Q: What does mBEEF give for Ba2Au2CoO2Se2 in #139 (remark: another spin order may be lower)?
A: The total spin moment is 2.68 μB/formula unit.

Task: estimate the DFT-PBEsol result for intermetallic CoPdNi2 in #10 (remark: another spin order may be lower).
Answer: total spin moment 3.42 μB/formula unit

Task: estimate the vdW-DF-cx result for TaSiSb in #129.
Answer: total spin moment 0.00 μB/formula unit

Q: What does DFT (r2SCAN) give for CeAlSi2 (cerium aluminum silicide) in #164 (remark: the magnetic order is undecided)?
A: The total spin moment is 0.00 μB/formula unit.

Task: estimate the MS1 result for Cs2NiBr5 (cesium nickel bromide) in #107.
Answer: total spin moment 1.00 μB/formula unit

Task: estimate the DFT (r2SCAN) result for Mn2Rh5SnB2 in P4/mbm.
Answer: total spin moment 0.00 μB/formula unit

Q: What does r2SCAN+rVV10 give for Bi2SF4 in #63?
A: The total spin moment is 0.00 μB/formula unit.

Q: What does DFT (r2SCAN) give for Sr3Ca5Hf4O16 (strontium calcium hafnium oxide) in #5?
A: The total spin moment is 0.00 μB/formula unit.